Computed values

Task: estimate the r2SCAN result for NaCl-type SnAs.
Answer: bulk modulus 72 GPa

Q: What does r2SCAN give for Na3HgF6 (R3)?
A: The NN Hg–F separation is 2.18 angstrom and the NN Na–F separation is 2.24 angstrom.

Q: What does SevenNet-l3i5 (machine-learned potential) give for orthorhombic ordered W₀.₆Mo₀.₄ (Fmmm, no. 69) (+0.75% [001] uniaxial strain)?
A: The strain-induced change in total energy is 0.563 meV per atom and the uniaxial stress σ (positive in tension) is 1.514 GPa.

Q: What does r2SCAN give for tetragonal InPd₅Se (P4/mmm, no. 123)?
A: The electron–phonon coupling constant λ is 0.35, the proportion of the total e-ph coupling strength λ carried by the three lowest-lying branches is 32 %, the critical temperature for superconductivity is 0.00 K, the anisotropic superconducting transition temperature is 0.17 K, the Sommerfeld constant γ including the electron-phonon factor (1 + λ) is 11 mJ/(K² mol of formula units) and the DOS at EF summed over both spin channels is 0.52 per eV per atom.